Sc4SbPTe2 (space group P2/m) by r2SCAN meta-GGA => real relative permittivity (n² − k²) at 633 nm 6.0, dielectric loss factor ε″ at 633 nm wavelength 9.8
Ba2CdAl7 (space group P-4m2) by r2SCAN meta-GGA => real relative permittivity (n² − k²) at 633 nm 3.6, dielectric loss factor ε″ at 633 nm wavelength 33
HfZr3C2S2 (space group P3m1) by r2SCAN meta-GGA => real relative permittivity (n² − k²) at 633 nm -0.52, dielectric loss factor ε″ at 633 nm wavelength 11
UOs3B2 (space group P6/mmm) by r2SCAN meta-GGA => real relative permittivity (n² − k²) at 633 nm 7.5, dielectric loss factor ε″ at 633 nm wavelength 27